- LuFe2Al10 in Cmcm: r2SCAN width of the hyperbolic range of photon energy 0.00 eV, chroma C* 1, lightness L* 82, redness a* 1, yellowness b* 0.0, least plasma energy over polarisations 1.72 eV
- HfTa2C in Cmmm, no. 65: r2SCAN width of the hyperbolic range of photon energy 0.00 eV, chroma C* 2, lightness L* 77, redness a* -1, yellowness b* -1, least plasma energy over polarisations 3.52 eV
- BiSc3Te2 in R-3m, no. 166: r2SCAN+D4 width of the hyperbolic range of photon energy 0.00 eV, chroma C* 8, lightness L* 61, redness a* 6, yellowness b* -5, least plasma energy over polarisations 2.86 eV